First-principles data

| Formula | Symmetry | Method | Remark | Result |
|---|---|---|---|---|
| SbAsS3 | P21/c, monoclinic | r²SCAN | - | unit cell volume 545.6 Å³; number of atoms in the cell 20 |
| ScRh2NiC | P4/mmm, tetragonal | r²SCAN | - | unit cell volume 64.28 Å³; number of atoms in the cell 5; volume per atom 12.86 Å³ |
| Ag5Fe4Ga3Se12 | C2, monoclinic | r²SCAN | - | unit cell volume 1162 Å³; number of atoms in the cell 48 |
| MoO2 | Pbcn | r2SCAN+U | - | unit cell volume (Z = 4) 138.5 Å³; volume per atom 11.54 Å³ |
| Ti3TaAl2C2 | P3m1, trigonal | r2SCAN+rVV10 | - | unit cell volume 110.8 Å³; number of atoms in the cell 8 |
| GeSi3O8 | P3 | rigid-ion Morse (force field) | - | unit cell volume 211.3 Å³; number of formula units Z 1 |
| yavapaiite-type BaGeP2O8 | C2/m, monoclinic | SevenNet-0 (machine-learned potential) | - | unit cell volume (24 atoms) 327.7 Å³ |
| LiY3Te4 | R-3m | r2SCAN+rVV10 | - | unit cell volume (hexagonal axes, 24 atoms) 686.2 Å³ |
| Hf4W | I4/m, tetragonal | optB88-vdW | - | unit cell volume (Z = 2) 209.5 Å³; volume per atom 20.95 Å³ |
| CsK2Ag3Sb2 | R-3m, rhombohedral | r²SCAN | - | unit cell volume (hexagonal axes) 787.9 Å³; number of atoms in the cell 24; volume per atom 32.83 Å³ |
| Sc3HfCu2 | P4/mmm, tetragonal | LDA | - | unit cell volume (Z = 1) 105.7 Å³; volume per atom 17.61 Å³ |
| Ta4V3 | P6/mmm, hexagonal | PBEsol | - | unit cell volume 110.8 Å³; number of formula units Z 1 |
| AlSb | Cmcm | WC | - | unit cell volume 184.0 Å³; number of atoms in the cell 8 |
| Sr2FeNbO6 | Fm-3m, cubic | HSE06 | not the ground state; doubtful: two programs disagree under PBEsol | unit cell volume (40 atoms) 499.7 Å³; volume per atom 12.49 Å³ |
| ScSb2S4Br | C2/m, monoclinic | r²SCAN | - | unit cell volume 396.6 Å³; number of atoms in the cell 16 |
| Nb12SnSi5C6 | P-62m, hexagonal | r²SCAN | - | unit cell volume (24 atoms) 342.0 Å³; volume per atom 14.25 Å³ |
| InAl2As3 | Imm2 | PBEsol | - | unit cell volume (12 atoms) 294.1 Å³ |
| In2AlP2As | P3m1, trigonal | r2SCAN+D4 | - | unit cell volume (Z = 1) 147.1 Å³; volume per atom 24.52 Å³ |
| Mg2LaAg | F-43m, cubic | PBEsol | - | unit cell volume 377.8 Å³; number of formula units Z 4; volume per atom 23.61 Å³ |
| Cu3GeS4 | I-42m, tetragonal | MACE-MPA-0 (machine-learned potential) | - | unit cell volume (Z = 2) 294.4 Å³ |
| Cu2ZnZrSe4 | Fmm2, orthorhombic | r²SCAN | - | unit cell volume 739.4 Å³; number of formula units Z 4 |
| OsSe2 | Pnnm, orthorhombic | PBEsol | - | unit cell volume 109.6 Å³; number of formula units Z 2 |
| TiVO4 | I-4m2, tetragonal | PET-OMat-S (machine-learned potential) | - | unit cell volume 139.3 Å³; number of atoms in the cell 12 |
| K3PrTb2Se6 | C2/m, monoclinic | r2SCAN+rVV10 | - | unit cell volume 706.6 Å³; number of formula units Z 2 |